First-principles data

## NbTe2 (space group P-6m2)
rev-vdW-DF2 results
cell volume V: 316.1 Å³
number of atoms in the cell: 12
volume per atom: 26.34 Å³

## monoclinic AlGa3In2Sb6 (space group Cm)
GGA-PBE results
unit cell volume (Z = 2): 772.6 Å³
volume per atom: 32.19 Å³

## zinc-blende HgSe (space group F-43m)
GGA-PBEsol results
unit cell volume (Z = 4): 230.6 Å³
volume per atom: 28.83 Å³

## 2H-CuGaO2 (space group P63/mmc)
GGA-PBEsol results
volume of the unit cell (Z = 2): 87.53 Å³

## cubic BAs (space group F-43m)
LAK results
conventional cell volume (8 atoms): 112.7 Å³
volume per atom: 14.08 Å³

## monoclinic Pd2GeSi (space group P2_1/m)
r²SCAN results
volume of the unit cell: 123.9 Å³
number of formula units Z: 2

## CrRePt6 (space group P4/mmm)
GGA-PBEsol results
cell volume V (Z = 1): 118.0 Å³

## monoclinic SbPO4 (space group P2_1/m)
PBE+D3(BJ) results
conventional cell volume: 162.5 Å³
number of formula units Z: 2